First-principles data

- LuSeI in Pmmn: r²SCAN+rVV10 atomic volume 33.3 A^3/atom
- cobalt diphosphide (CoP2) in Pnnm: r2SCAN atomic volume 13.0 A^3/atom